beta-NaGaO$_{2}$ / r2SCAN+rVV10 / net moment per formula unit: 0.00 μB
orthorhombic MnGa$_{2}$ (Cmmm, #65) / r2SCAN+rVV10 / total magnetic moment: 0.00 μB per formula unit
Pr4Ni25 (P6/mmm) / r²SCAN (remark: 4f moments left out) / magnetic moment: 11.30 μB/formula unit
Y6MnSn2 (P-62m) / HISS / net moment per formula unit: 0.22 μB